Simulation summary

crystal & space group & method & remark & result \\
\hline
monoclinic Co$_{3}$Ir$_{3}$W$_{2}$ & Pm, no. 6 & PBEsol & other calculations of this phase find no net moment & magnetic moment 0.95 μB per formula unit \\
La3SbI3 & I4132 & r2SCAN+rVV10 & - & magnetic moment per formula unit 0.00 μB \\
hexagonal AgCo & P$\bar{6}$m2, no. 187 & PBE & another spin order may be lower & net moment per formula unit 1.80 μB \\
LaMgBi & I4/mmm & r²SCAN & - & net magnetic moment 0.00 μB per formula unit \\
trigonal Ag$_{2}$Sr$_{4}$C$_{6}$Se$_{5}$ & P321, no. 150 & r²SCAN & - & net magnetic moment 0.00 μB per formula unit \\
Li8Fe3N6 & C2/c & r²SCAN & - & magnetic moment per formula unit 0.00 μB \\
triclinic C$_{14}$H$_{10}$Br$_{4}$FeS$_{9}$ & P$\bar{1}$, no. 2 & rVV10+SOC & another spin order may be lower & total magnetic moment per formula unit 4.99 μB \\
triclinic LiTaNbO$_{6}$H & P1, no. 1 & r2SCAN+rVV10 & - & net magnetic moment 0.00 μB/formula unit \\
pyrite-type RhSe$_{2}$ & Pa$\bar{3}$, no. 205 & revTPSS & - & total spin moment per formula unit 0.00 μB \\
orthorhombic BiGa$_{2}$MnO$_{8}$ & Cmmm, no. 65 & optB86b-vdW+U & another spin order may be lower & magnetic moment 2.01 μB/formula unit \\
AlO(OH) & Pmn21 & optB86b-vdW & - & magnetic moment per formula unit 0.00 μB \\
rhombohedral InRu$_{2}$Cr & R$\bar{3}$m, no. 166 & HSE06 & not the ground state & net moment m per formula unit 0.50 μB \\
monoclinic WLuLaO$_{6}$ & P2$_{1}$, no. 4 & r²SCAN & - & net moment m per formula unit 0.00 μB \\
monoclinic U$_{5}$O$_{13}$ & P2/m, no. 10 & r2SCAN+rVV10 & - & net moment 0.00 μB/formula unit \\
hexagonal Ti$_{4}$InN$_{3}$ & P6$_{3}$/mmc, no. 194 & r²SCAN & - & total spin moment per formula unit 0.00 μB \\
orthorhombic Co$_{3}$GeSi$_{2}$ & Cmmm, no. 65 & LDA & another spin order may be lower & magnetic moment 1.03 μB per formula unit \\
Pb2SbO3Cl & R3 & HSE06+D3 & - & net magnetic moment 0.00 μB per formula unit \\
galaxite (Al$_{2}$MnO$_{4}$) & - & r2SCAN+U+rVV10 & - & net moment per formula unit 0.00 μB \\
hexagonal PdNaAs & P6$_{3}$/mmc, no. 194 & r²SCAN & - & magnetic moment 0.00 μB/formula unit \\
hexagonal SnPb$_{3}$Gd$_{5}$ & P6$_{3}$/mcm, no. 193 & PBE+U & another spin order may be lower & total spin moment 37.57 μB per formula unit \\
Li4TiGeO6 & C2/c & r²SCAN & - & magnetic moment per formula unit 0.00 μB \\
rhombohedral LuGdAs$_{2}$ & R$\bar{3}$m, no. 166 & r²SCAN & - & net magnetic moment 7.0 μB per formula unit \\
orthorhombic AlSc$_{3}$N$_{4}$ & Cmc2$_{1}$, no. 36 & r²SCAN & - & net moment m per formula unit 0.00 μB \\
CoNiCu & I4mm & HSE06 & another spin order may be lower & total spin moment per formula unit 2.69 μB \\